DFT results

Compound & Symmetry & Theory & Result \\
\hline
Cs8Ga11 & R-3c & r2SCAN & energy above hull 0.0 meV/atom; cohesive energy 2.15 eV/atom; states at Fermi level 0.02 per eV per atom; unenhanced Sommerfeld coefficient 1.0 mJ/(mol K²); density 4.13 g/cm³ \\
LaPTe & P2₁/m, No. 11 & r²SCAN+rVV10 & energy above hull 83 meV/atom; cohesive energy 4.83 eV/atom; states at Fermi level 0.26 per eV per atom; unenhanced Sommerfeld coefficient 1.86 mJ/(mol K²); density 6.01 g/cm³; formation energy with spin-orbit coupling -1.406 eV/atom \\
MgAg₃Al & P2₁/c, No. 14 & r2SCAN & energy above hull 23 meV/atom; cohesive energy 2.89 eV/atom; states at Fermi level 0.29 per eV per atom; unenhanced Sommerfeld coefficient 3.45 mJ/(mol K²); density 7.31 g/cm³ \\
Sc4Nb2Si3C3 & C2/c & r2SCAN & energy above hull 72 meV/atom; cohesive energy 6.22 eV/atom; states at Fermi level 0.39 per eV per atom; unenhanced Sommerfeld coefficient 11.0 mJ/(mol K²); density 4.36 g/cm³ \\
Sr₂Ir₅Ga₄ & Fmmm, No. 69 & r2SCAN & energy above hull 62 meV/atom; cohesive energy 5.15 eV/atom; states at Fermi level 0.57 per eV per atom; unenhanced Sommerfeld coefficient 14.9 mJ/(mol K²); density 11.26 g/cm³; formation energy with spin-orbit coupling -0.534 eV/atom \\
InRu2O6 & P-3m1 & r2SCAN & energy above hull 78 meV/atom; cohesive energy 4.79 eV/atom; states at Fermi level 0.31 per eV per atom; unenhanced Sommerfeld coefficient 6.57 mJ/(mol K²); density 6.32 g/cm³ \\
Sc₂AuZn₂ & I4mm, No. 107 & r2SCAN & energy above hull 46 meV/atom; cohesive energy 3.43 eV/atom; states at Fermi level 0.46 per eV per atom; unenhanced Sommerfeld coefficient 5.40 mJ/(mol K²); density 7.78 g/cm³; formation energy with spin-orbit coupling -0.553 eV/atom \\
LaCu₂Ag₂ & I4/mmm, No. 139 & r2SCAN & energy above hull 70 meV/atom; cohesive energy 3.62 eV/atom; states at Fermi level 0.44 per eV per atom; unenhanced Sommerfeld coefficient 5.15 mJ/(mol K²); density 8.28 g/cm³ \\
Ta₁₄WFe & Cmmm, No. 65 & r2SCAN & energy above hull 43 meV/atom; cohesive energy 7.74 eV/atom; states at Fermi level 1.01 per eV per atom; unenhanced Sommerfeld coefficient 38.2 mJ/(mol K²); density 16.48 g/cm³; formation energy with spin-orbit coupling 0.008 eV/atom \\
Ti₂V₅Mo₂ & C2/m, No. 12 & r2SCAN & energy above hull 39 meV/atom; cohesive energy 4.92 eV/atom; states at Fermi level 1.04 per eV per atom; unenhanced Sommerfeld coefficient 22.05 mJ/(mol K²); density 6.74 g/cm³ \\
WCo2Ir & Cmcm & r2SCAN & energy above hull 51 meV/atom; cohesive energy 6.24 eV/atom; states at Fermi level 0.48 per eV per atom; unenhanced Sommerfeld coefficient 4.56 mJ/(mol K²); density 16.25 g/cm³; formation energy with spin-orbit coupling -0.098 eV/atom \\
FePd₆Bi & P4/mmm, No. 123 & r2SCAN & energy above hull 13 meV/atom; cohesive energy 4.13 eV/atom; states at Fermi level 0.39 per eV per atom; unenhanced Sommerfeld coefficient 7.28 mJ/(mol K²); density 11.86 g/cm³; formation energy with spin-orbit coupling -0.161 eV/atom \\
ScFeGa₂ & Cmcm, No. 63 & r2SCAN & energy above hull 81 meV/atom; cohesive energy 3.99 eV/atom; states at Fermi level 0.37 per eV per atom; unenhanced Sommerfeld coefficient 3.48 mJ/(mol K²); density 6.24 g/cm³ \\
Nb₅Pd₄As₄ & I4/m, No. 87 & r2SCAN & energy above hull 77 meV/atom; cohesive energy 5.19 eV/atom; states at Fermi level 0.41 per eV per atom; unenhanced Sommerfeld coefficient 12.6 mJ/(mol K²); density 9.39 g/cm³ \\
Y₂CuAs₂ & P6₃/mmc, No. 194 & r2SCAN & energy above hull 106 meV/atom; cohesive energy 4.92 eV/atom; states at Fermi level 0.32 per eV per atom; unenhanced Sommerfeld coefficient 3.75 mJ/(mol K²); density 6.19 g/cm³ \\
CePr₃N₄ & Cmmm, No. 65 & r2SCAN & energy above hull 9 meV/atom; states at Fermi level 0.55 per eV per atom; unenhanced Sommerfeld coefficient 10.40 mJ/(mol K²); density 7.44 g/cm³; net moment without the 4f moments of Pr 0.49 μB per formula unit \\
ZrNb₂Sn & Cmcm, No. 63 & r2SCAN & energy above hull 50 meV/atom; cohesive energy 5.75 eV/atom; states at Fermi level 0.80 per eV per atom; unenhanced Sommerfeld coefficient 7.56 mJ/(mol K²); density 7.99 g/cm³; formation energy with spin-orbit coupling -0.301 eV/atom \\
La₃NiGa₃Ge₂ & P6̄2m, No. 189 & r2SCAN & energy above hull 107 meV/atom; cohesive energy 4.36 eV/atom; states at Fermi level 0.49 per eV per atom; unenhanced Sommerfeld coefficient 10.44 mJ/(mol K²); density 6.90 g/cm³ \\
NiSnGe & F4̄3m, No. 216 & r2SCAN & energy above hull 90 meV/atom; cohesive energy 4.02 eV/atom; states at Fermi level 0.35 per eV per atom; unenhanced Sommerfeld coefficient 2.52 mJ/(mol K²); density 7.82 g/cm³; formation energy with spin-orbit coupling -0.083 eV/atom \\
VSb & Pmma & r²SCAN+rVV10 & energy above hull 192 meV/atom; cohesive energy 3.95 eV/atom; states at Fermi level 0.65 per eV per atom; unenhanced Sommerfeld coefficient 3.04 mJ/(mol K²); density 7.13 g/cm³; formation energy with spin-orbit coupling -0.083 eV/atom \\
Pt₆GaGe & I4̄2m, No. 121 & r2SCAN & energy above hull 0.0 meV/atom; cohesive energy 5.50 eV/atom; states at Fermi level 0.55 per eV per atom; unenhanced Sommerfeld coefficient 10.40 mJ/(mol K²); density 18.02 g/cm³; formation energy with spin-orbit coupling -0.365 eV/atom \\
ScMn6Ga2Ge4 & P-6m2 & r2SCAN & energy above hull 43 meV/atom; cohesive energy 3.70 eV/atom; states at Fermi level 0.55 per eV per atom; unenhanced Sommerfeld coefficient 16.8 mJ/(mol K²); density 6.90 g/cm³ \\
La2Ni4AuSi3 & P-4m2 & r2SCAN & energy above hull 114 meV/atom; cohesive energy 5.04 eV/atom; states at Fermi level 0.69 per eV per atom; unenhanced Sommerfeld coefficient 16.4 mJ/(mol K²); density 7.88 g/cm³; formation energy with spin-orbit coupling -0.657 eV/atom \\
TiRhZn₂ & F4̄3m, No. 216 & r2SCAN & energy above hull 94 meV/atom; cohesive energy 3.72 eV/atom; states at Fermi level 0.73 per eV per atom; unenhanced Sommerfeld coefficient 6.88 mJ/(mol K²); density 8.26 g/cm³ \\